Computed values

r2SCAN meta-GGA predicts that the Y4BaSi5O17 (010) surface (space group P2_1/m) (top layer half a layer of O, then O and Y, from the bulk band edges) has a surface EA of 1.60 eV.
r2SCAN meta-GGA gives In3Pt4Mg2 (space group Cmce) a Drude plasma energy ħΩ_p of 4.48 eV, an rms electron group velocity at EF of 6.65 ×10⁵ m/s, a resistivity–mean free path product (ρλ) of 17.0 ×10⁻¹⁶ Ω m², a ħω_p,min of 3.53 eV, a ħω_p (max) of 5.20 eV and a product of resistivity and electron mean free path along the most favourable axis of 13.1 ×10⁻¹⁶ Ω m².
r2SCAN meta-GGA predicts that AgTi3N (space group Pm-3m) has an enthalpy of formation of -0.87 eV per atom.
r2SCAN meta-GGA predicts that Ca2YTaN4 (space group P2/m) has an electron density-of-states effective mass of 0.38 m_0, a conduction band effective density of states Nc at room temperature of 5.9e+18 cm⁻³, an energy offset of the second conduction band from the first of 2.43 eV, a hole effective mass mh* of 0.50 m_0, a hole density-of-states effective mass of 0.52 m_0 and a hole effective density of states (Nv) at room temperature of 9.4e+18 cm⁻³.
HSE06 hybrid DFT gives ScMnMg3N4 (space group Cm) a largest atom-resolved magnetic moment of 3.39 μB, a μ_0M_s of 0.00 T and an energetic preference for ferromagnetism over the lowest-lying alternative ordering of -24 meV per magnetic atom.
r2SCAN meta-GGA gives NiMoP (space group P-62m) an unscreened free-carrier plasma energy ħω_p of 2.63 eV, a lowest bulk plasmon energy of 23.77 eV, a percentage of solar radiation absorbed by an opaque slab of 46 %, a luminous transmittance T_lum for a 10 nm thin film of 22 %, a width of the hyperbolic frequency range of 0.00 eV and an absorptive part ε2 of the interband dielectric function averaged from 800 to 2500 nm of 37.
CHGNet 0.3.0 (machine-learned potential) predicts that InNbO4 (space group P2/c) (at 8 GPa) has a softest optical mode frequency at q = 0 (negative if unstable) of 80.95 cm^-1.
r2SCAN meta-GGA predicts that InNi4Ti5 (space group P4/m) (remark: metallic, and in good metals electrons carry most of the heat) has a Pugh's ratio B/G of 3.02, a longitudinal sound velocity of 5.75 km/s, a transverse acoustic velocity of 2.75 km/s, a mean sound speed of 3.10 km/s, a characteristic Debye temperature Θ of 378 K and a theoretical minimum κL of 1.1 W/m·K.
r2SCAN meta-GGA gives Cu3FeSc4 (space group P4/mmm) a Drude plasma energy ħΩ_p of 4.03 eV, an rms electron group velocity at EF of 3.58 ×10⁵ m/s, a resistivity–mean free path product (ρλ) of 11.9 ×10⁻¹⁶ Ω m², a ħω_p,min of 1.86 eV, a ħω_p (max) of 4.76 eV and a product of resistivity and electron mean free path along the most favourable axis of 8.78 ×10⁻¹⁶ Ω m².
r2SCAN+rVV10 gives PbSe(100) [Fm-3m] with a NbN(100) [Fm-3m] overlayer a minimum interfacial distance of 2.87 Å.
r2SCAN meta-GGA gives Li_i migration in rutile SnO2 (charge state +1) an energy barrier for migration along [0 0 1] of 0.13 eV and a migration barrier ΔEm in all three dimensions (upper limit) of 2.11 eV.
r2SCAN meta-GGA predicts that a neutral ruthenium vacancy (V_Ru) in RuSb (space group Pnma) (μ_Ru at the Ru-rich limit) has a defect formation energy (no ionic relaxation) of 0.06 eV and a change in net magnetisation of 0.0 μB.
HSE06 hybrid DFT gives hole carriers in RhPrGe3 (space group I4mm) a peak τ-scaled power factor σS²/τ at room temperature of 0.015 ×10¹⁰ W/(m K² s), a peak τ-scaled power factor σS²/τ at 600 K of 0.012 ×10¹⁰ W/(m K² s) and a peak τ-scaled power factor σS²/τ at 900 K of 0.018 ×10¹⁰ W/(m K² s).
r2SCAN meta-GGA gives YPtSi (space group Pnma) a shortest Pt–Si distance of 2.50 Å and a shortest Y–Si distance of 2.97 Å.
r2SCAN+rVV10 gives the LaSrO (001) surface (space group C2/m) (top layer LaO, then Sr, Sr, LaO and LaO) an electron work function of 2.34 eV.
r2SCAN meta-GGA gives AlPdNaF6 (space group P-31c) a Curie–Weiss temperature of -0.41 K.